Calculated properties

With r²SCAN, we obtain for intermetallic Zr5Pd6Sn9 (space group R3m, rhombohedral) a density of 7.78 g/cm³, a decomposition energy (negative if stable) of 59 meV per atom, a cohesive energy of 4.76 eV atom⁻¹ and a density of states at the Fermi energy of 0.14 per eV per atom.
With r²SCAN, we obtain for cobalt chromium selenide (CoCr2Se4) (space group C2/m, monoclinic) a largest spin magnetic moment in an atom-centered sphere of 2.81 Bohr magnetons.
Calculations on strontium nickel aluminum silicide (SrNiAl4Si2) (space group R-3m, rhombohedral) with r²SCAN yield a magnetization M of 0.00 μB/atom.
With r2SCAN shifted to the HSE06 gap, we obtain for Pa3SiN6 (space group Cmc2_1, orthorhombic) a long-wavelength refractive index of 3.50, a high-frequency dielectric constant of 12.2, an index of refraction at 589 nm of 2.74, a double refraction at long wavelengths of 0.454, a birefringence value (Δn) at λ = 589 nm of 0.190 and an E_onset (direct absorption, α = 1/μm) of 0.77 eV.
With r2SCAN+rVV10, we obtain for BiVO4(010) [Pbcn] grown on Lu2O3(100) [Ia-3] a work per unit area to separate the interface into two free surfaces of 1.44 J/m², a shortest interatomic distance across the interface of 1.94 angstrom and an interface dipole Δ of 0.22 eV.
With r2SCANh, we obtain for wurtzite zinc monoxide an elastic constant C33 of 226 GPa, an elastic constant C44 of 40.3 GPa and an elastic constant C66 of 42.5 GPa. Experimentally, it has a C33 of 211 GPa, a C44 of 42.47 GPa (hexagonal, single crystal, 298 K) and a C66 of 44.29 GPa (wurtzite).
With PBEsol, we obtain for Cs2ZnCl2F3 (space group Cmmm) (remark: doubtful: the cell and its end members may not have kept one structure) a ΔE_mix vs. P4/mmm Cs2ZnF5 and P4/mmm Cs2ZnCl5 of -40.10 meV per atom.
With PBEsol, we obtain for the (11-20) face of intermetallic IrCo2NiGa4 (space group R-3m, rhombohedral) (film thickness 4.1 Å) a magnetization M of 0.13 μB/atom.